Calculated properties

According to PBE, CaLaSn2O6 in R32 has a unit cell volume (hexagonal axes, Z = 3) of 428.2 Å³ and a volume per atom of 14.27 Å³.
At the RPBE level, Ba5(BO3)3F in Pnma shows a unit cell volume of 1261 Å³, a number of formula units Z of 4 and a volume per atom of 17.52 Å³.
At the r2SCAN level, Ir2Ga in C2/m shows a unit cell volume of 169.4 Å³ and a number of atoms in the cell of 12.
According to PET-OMat-S (machine-learned potential), YSc2In3N6 in P3m1 has a unit cell volume (Z = 1) of 153.5 Å³ and a volume per atom of 12.80 Å³.
At the PBE+D3(BJ) level, Si2N2O in Cmc2_1 shows a unit cell volume (Z = 4) of 235.5 Å³ and a volume per atom of 11.77 Å³.
According to GFN1-xTB (tight binding), zinc-blende SiGe has a unit cell volume of 185.1 Å³, a number of formula units Z of 4 and a volume per atom of 23.14 Å³.
At the r²SCAN+rVV10 level, Mn4ThN4 in I4/m shows a unit cell volume of 211.1 Å³, a number of atoms in the cell of 18 and a volume per atom of 11.73 Å³.
According to PBEsol, BaCu2InS4 in I-42m has a unit cell volume of 343.1 Å³ and a number of formula units Z of 2.
According to r2SCAN, Er8CoGa3 in P6_3mc has a unit cell volume of 573.4 Å³ and a number of formula units Z of 2.
At the r2SCAN level, SrMg2Sb2O8 in P-3 shows a unit cell volume (Z = 1) of 224.2 Å³.
At the r2SCAN level, La5Cu4P4O4Cl2 in I4/mmm shows a unit cell volume of 675.3 Å³ and a number of formula units Z of 2.
At the r2SCAN level, MgNiGe in Imma shows a unit cell volume (Z = 4) of 174.7 Å³.